DFT results

crystal; space group; theory; result
cesium chromate; Pnma; AM05; "volume of the unit cell 610.7 Å³; number of formula units Z 4"
lanthanum niobate; Cmc21; r²SCAN; "volume of the unit cell 328.0 Å³; number of atoms in the cell 24"
Sr3Ta2HfO9; P-3m1; revTPSS; volume of the unit cell (Z = 1) 202.2 Å³
Sr2SnPbH12; R-3; r²SCAN; "volume of the unit cell (hexagonal axes) 559.9 Å³; number of formula units Z 3"
AgPd5Cd2; I4/mmm; GGA-PBEsol; "volume of the unit cell 252.3 Å³; number of formula units Z 2"
Y3ScCu4Si4; C2/m; PET-OMat-S (machine-learned potential); volume of the unit cell (24 atoms) 430.2 Å³
InGa3Al2P2As4; P1; PET-OMAD-S (machine-learned potential); "volume of the unit cell 272.6 Å³; number of atoms in the cell 12"
KAgO2; C2/c; HSE; volume of the unit cell (Z = 4) 321.6 Å³
cubic Laves phase ThMg2; -; r²SCAN; "volume of the unit cell (Z = 8) 624.2 Å³; volume per atom 26.01 Å³"
Ga2AlN3; P-3m1; GGA-PBE; "volume of the unit cell 55.85 Å³; number of formula units Z 1"
MnCo3Ga2; Cmmm; PET-OMat-S (machine-learned potential); volume of the unit cell (12 atoms) 142.4 Å³
Ca2IrNi3P4; P-4m2; HSE; "volume of the unit cell 145.9 Å³; number of formula units Z 1"